Calculations on Ti₄CrTc₅ in P4/mmm with r²SCAN yield a nearest-neighbour Cr–Tc distance of 2.59 angstrom and a nearest-neighbour Ti–Tc distance of 2.64 angstrom.

Calculations on ordered CaGa₀.₅Al₁.₅ in Pmm2 with r²SCAN yield a nearest-neighbour Ga–Al distance of 2.58 angstrom, a minimum Al–Al interatomic distance of 2.60 angstrom, a nearest-neighbour Ca–Al distance of 3.21 angstrom and a nearest-neighbour Ca–Ga distance of 3.22 angstrom.

Calculations on YCu₂Zn₅ in Immm with r²SCAN yield a nearest-neighbour Cu–Zn distance of 2.41 angstrom and a nearest-neighbour Y–Cu distance of 2.98 angstrom.

Calculations on ZrRh4Zn2In in P4/mmm with r²SCAN yield a nearest-neighbour Rh–In distance of 2.69 angstrom, a nearest-neighbour Rh–Zn distance of 2.69 angstrom and a nearest-neighbour Zr–Rh distance of 2.70 angstrom.

With r²SCAN, we obtain for LaPd₂Al₃ in P6/mmm a nearest-neighbour Pd–Al distance of 2.66 angstrom and a nearest-neighbour La–Pd distance of 3.17 angstrom.

With r2SCAN+U+rVV10, we obtain for C₁₂H₂₂Cl₂CoN₂O₁₂ in P1̄ a nearest-neighbour H–O distance of 0.98 angstrom, a nearest-neighbour H–C distance of 1.08 angstrom, a nearest-neighbour C–O distance of 1.25 angstrom, a nearest-neighbour N–C distance of 1.32 angstrom, a minimum C–C interatomic distance of 1.38 angstrom and a nearest-neighbour C–Cl distance of 1.73 angstrom.

With r2SCAN+rVV10, we obtain for IrV2Se6 in P-1 a nearest-neighbour V–Se distance of 2.39 angstrom and a nearest-neighbour Ir–Se distance of 2.45 angstrom.

Calculations on Fe₃OF₅ in P2₁ with r2SCAN+U yield a nearest-neighbour Fe–O distance of 1.81 angstrom and a nearest-neighbour Fe–F distance of 1.95 angstrom.

Calculations on TiCu2Zn2 in Immm with r²SCAN yield a nearest-neighbour Cu–Zn distance of 2.45 angstrom and a minimum Ti–Ti interatomic distance of 2.74 angstrom.

Calculations on Ba₃Pb₂Cl₁₀ in R3̄m with r2SCAN+rVV10 yield a nearest-neighbour Pb–Cl distance of 2.93 angstrom and a nearest-neighbour Ba–Cl distance of 3.12 angstrom.

Calculations on Zn₂MnSiO₆ in P2₁ with r2SCAN+U yield a nearest-neighbour Si–O distance of 1.61 angstrom, a nearest-neighbour Mn–O distance of 1.82 angstrom and a nearest-neighbour Zn–O distance of 1.90 angstrom.

With r²SCAN, we obtain for Ti₄Ta₂C₅ in C2/m a nearest-neighbour Ta–C distance of 2.06 angstrom and a nearest-neighbour Ti–C distance of 2.08 angstrom.

With r²SCAN, we obtain for Y3Ag2Al9 in Immm a nearest-neighbour Ag–Al distance of 2.58 angstrom, a minimum Al–Al interatomic distance of 2.58 angstrom and a nearest-neighbour Y–Al distance of 3.12 angstrom.

Calculations on Ag₂MgScF₇ in Imm2 with r²SCAN yield a nearest-neighbour Mg–F distance of 1.94 angstrom, a nearest-neighbour Sc–F distance of 2.00 angstrom and a nearest-neighbour Ag–F distance of 2.35 angstrom.

Calculations on CaNiIn₅ in P4/mmm with r²SCAN yield a nearest-neighbour Ni–In distance of 2.73 angstrom, a minimum In–In interatomic distance of 2.91 angstrom and a nearest-neighbour Ca–In distance of 3.24 angstrom.

Calculations on Ba₈AuZn₂ in C2/m with r²SCAN yield a nearest-neighbour Ba–Zn distance of 3.35 angstrom and a nearest-neighbour Ba–Au distance of 3.45 angstrom.